First-principles data

Formula; Symmetry; Functional; Result
CsHgBr3; Pm-3m; PET-OMat-S (machine-learned potential); conventional cell volume (Z = 1) 183.9 Å³
cubic K₂RuZnC₆N₆; Fm-3m; r²SCAN; unit-cell volume (64 atoms) 1183 Å³
orthorhombic NdNiGa; Pnma; r²SCAN; unit cell volume (Z = 4) 226.8 Å³
tetragonal USi₂B₂; I4/mmm; r²SCAN; "unit cell volume (Z = 2) 129.0 Å³; volume per atom 12.90 Å³"
trigonal Co₂Sn₂Ge; P-3m1; r²SCAN; "cell volume (60 atoms) 1177 Å³; volume per atom 19.62 Å³"
B2 rubidium hydride; -; PBEsol; "unit cell volume 43.67 Å³; number of formula units Z 1"
Cd4Al3GaAs4S4; R3m; SevenNet-0 (machine-learned potential); unit cell volume (hexagonal axes, 48 atoms) 1175 Å³
trigonal Al₄V₂O₁₁; P321; r²SCAN+D4; "volume of the conventional unit cell (17 atoms) 184.8 Å³; volume per atom 10.87 Å³"
Cu2SiSe3; Cc; r²SCAN; "unit-cell volume 495.4 Å³; number of atoms in the cell 24; volume per atom 20.64 Å³"
omega-phase titanium; -; MEAM (force field); "unit cell volume 53.25 Å³; number of atoms in the cell 3"
tetragonal Cd₄Cu₃; I4/mmm; PBEsol; cell volume V (Z = 2) 226.4 Å³
Rb4TlH5; R-3m; HSE06; "unit cell volume (hexagonal axes, 30 atoms) 771.4 Å³; volume per atom 25.71 Å³"
tetragonal Pt₅InAs; P4/mmm; PBE; "volume of the conventional unit cell 117.9 Å³; number of atoms in the cell 7; volume per atom 16.84 Å³"
tetragonal FeCoBe₂; I4/mmm; r²SCAN; unit-cell volume (8 atoms) 75.92 Å³
Zn4SnGeO8; C2/m; r²SCAN; "conventional cell volume 620.8 Å³; number of formula units Z 4"
MgCd2Zn5S8; P3m1; PET-OMat-S+D3(BJ) (machine-learned potential); "unit-cell volume 338.7 Å³; number of atoms in the cell 16"
ZrAu2Al; P63/mmc; vdW-DF2; "volume of the conventional unit cell 163.3 Å³; number of formula units Z 2"
Cr4RuRh; F-43m; r²SCAN; "volume of the unit cell 290.9 Å³; number of formula units Z 4; volume per atom 12.12 Å³"
C15 ZrZn2; Fd-3m; optB86b-vdW; "cell volume V (Z = 8) 394.6 Å³; volume per atom 16.44 Å³"
orthorhombic Y₂Zn₄AlGa₃; C222; r²SCAN+rVV10; cell volume (20 atoms) 354.7 Å³
rhombohedral Sn₂GeSi; R3m; PBEsol; "unit cell volume (hexagonal axes) 332.1 Å³; number of formula units Z 3"
trigonal MoSSe; P-3m1; PET-MAD-S 1.6+D3(BJ) (machine-learned potential); "unit-cell volume (6 atoms) 115.5 Å³; volume per atom 19.25 Å³"
hexagonal Sc₂Be₃Zn; P6₃/mmc; r²SCAN; "conventional cell volume 165.4 Å³; number of atoms in the cell 12; volume per atom 13.78 Å³"
hexagonal potassium lanthanum sulfide; P6₃/mmc; PBEsol; conventional cell volume (8 atoms) 225.9 Å³
monoclinic BaBe₂MnF₈; C2/m; r²SCAN+U; conventional cell volume (Z = 2) 337.7 Å³
W3Mo2; R-3m; PET-MAD-S 1.6 (machine-learned potential); "conventional cell volume (hexagonal axes) 238.4 Å³; number of atoms in the cell 15"
trigonal Mo₂Al; P-3m1; HSE06; "cell volume V 45.39 Å³; number of atoms in the cell 3"
monoclinic Ti₂Mo₉Cu; C2/m; SevenNet-0 (machine-learned potential); "unit cell volume 372.5 Å³; number of formula units Z 2"
trigonal CuAu₈As; P-31m; PBEsol; "volume of the unit cell 180.9 Å³; number of formula units Z 1; volume per atom 18.09 Å³"
tetragonal Fe₂PtNi₅; P4/mmm; EAM (force field); unit cell volume (Z = 1) 90.49 Å³
hexagonal CuCd₄As₃; P-6m2; PET-OMat-S (machine-learned potential); "conventional cell volume 184.3 Å³; number of atoms in the cell 8; volume per atom 23.04 Å³"
trigonal Hg₂Be₄SeTe₅; P3m1; r²SCAN; "unit cell volume 308.6 Å³; number of atoms in the cell 12; volume per atom 25.72 Å³"